First-principles data

formula & symmetry & method & result \\
\hline
rhombohedral As3In5N2 & R3m & PET-OMAD-S (machine-learned potential) & volume of the unit cell (hexagonal axes, Z = 3) 681.7 Å³; volume per atom 22.72 Å³ \\
tetragonal Al2Ge2Tm & P4/nmm & r2SCAN meta-GGA & volume of the unit cell 199.1 Å³; number of formula units Z 2 \\
monoclinic BrClHf & P21/m & HSEsol & volume of the unit cell (Z = 2) 150.5 Å³ \\
orthorhombic Hg3MgS3Se & Pmm2 & r²SCAN+rVV10 & volume of the unit cell 204.5 Å³; number of atoms in the cell 8 \\
orthorhombic Au3Cu3Sb2 & Pmm2 & DFT-LDA & volume of the unit cell 135.4 Å³; number of formula units Z 1; volume per atom 16.93 Å³ \\
monoclinic As4Bi3SbSe4 & Cm & r²SCAN+D3(BJ) & volume of the unit cell (24 atoms) 656.5 Å³ \\
tetragonal Ba4PSb & P4/mmm & DFT (PBEsol) & volume of the unit cell (6 atoms) 238.5 Å³ \\
Co2HfSi2 & Fmmm & r2SCAN meta-GGA & volume of the unit cell 261.4 Å³; number of atoms in the cell 20 \\
Mg5ZnAl4N8 & P1 & PET-OMAD-S+D3(BJ) (machine-learned potential) & volume of the unit cell 189.6 Å³; number of formula units Z 1 \\
trigonal GeSn & P-3m1 & DFT (PBEsol) & volume of the unit cell 114.5 Å³; number of formula units Z 2 \\
rhombohedral AgAlF6 & R-3 & SevenNet-0 (machine-learned potential) & volume of the unit cell (hexagonal axes) 319.1 Å³; number of formula units Z 3 \\
monoclinic B2BiNa3O6 & P21/c & r2SCAN meta-GGA & volume of the unit cell (48 atoms) 578.9 Å³ \\
monoclinic Cd2HgSeTe2 & Cm & Stillinger-Weber (force field) & volume of the unit cell 380.8 Å³; number of formula units Z 2 \\
rhombohedral CdSe3TeZn3 & R3m & DFT-LDA & volume of the unit cell (hexagonal axes) 588.5 Å³; number of formula units Z 3; volume per atom 24.52 Å³ \\
tetragonal AgBO4Sn & I-4 & DFT (PBEsol) & volume of the unit cell 184.7 Å³; number of formula units Z 2; volume per atom 13.20 Å³ \\
MgTiRhIn & F-43m & WC & volume of the unit cell 262.4 Å³; number of atoms in the cell 16; volume per atom 16.40 Å³ \\
orthorhombic BaO3Si & Pbcm & r2SCAN meta-GGA & volume of the unit cell (20 atoms) 290.0 Å³; volume per atom 14.50 Å³ \\
orthorhombic N4Sn3 & Pnma & MACE-MPA-0 (machine-learned potential) & volume of the unit cell 361.9 Å³; number of formula units Z 4 \\
hexagonal B6Nb2Zr & P6/mmm & DFT (PBE) & volume of the unit cell 86.31 Å³; number of atoms in the cell 9 \\
rhombohedral AsGa2P & R-3m & optB88-vdW & volume of the unit cell (hexagonal axes) 551.3 Å³; number of formula units Z 6 \\
AuSO4 & I-4 & DFT (PBEsol) & volume of the unit cell (12 atoms) 163.4 Å³; volume per atom 13.62 Å³ \\
tetragonal CuO & P42/mmc & DFT (PBEsol) & volume of the unit cell 42.65 Å³; number of formula units Z 2; volume per atom 10.66 Å³ \\
hexagonal MgRh5 & P-62m & HSEsol & volume of the unit cell 81.19 Å³; number of atoms in the cell 6 \\
monoclinic BrClRb2 & P21/m & r²SCAN+rVV10 & volume of the unit cell 274.0 Å³; number of formula units Z 2 \\
tetragonal Ca4Hf3O10 & I4/mmm & MACE-MPA-0 (machine-learned potential) & volume of the unit cell 477.4 Å³; number of formula units Z 2 \\
Li2MgMo6CN8 & R3m & r2SCAN meta-GGA & volume of the unit cell (hexagonal axes) 524.9 Å³; number of atoms in the cell 54 \\
monoclinic S5V2Zr & C2 & r²SCAN+rVV10 & volume of the unit cell (32 atoms) 615.4 Å³; volume per atom 19.23 Å³ \\
tetragonal Ga2MgSc4Zn & P4/mmm & SevenNet-0 (machine-learned potential) & volume of the unit cell 159.2 Å³; number of formula units Z 1 \\
TaNb3W4 & I4mm & DFT (PBEsol) & volume of the unit cell 264.0 Å³; number of atoms in the cell 16 \\
orthorhombic AsIn2O8V & Amm2 & r2SCAN meta-GGA & volume of the unit cell (24 atoms) 320.2 Å³ \\
C11H14N2O5 & P21 & r²SCAN+rVV10 & volume of the unit cell 564.5 Å³; number of atoms in the cell 64; volume per atom 8.820 Å³ \\
tetragonal AgAl2Co2Ni & P-4m2 & DFT (PBEsol) & volume of the unit cell 179.5 Å³; number of formula units Z 2; volume per atom 14.96 Å³ \\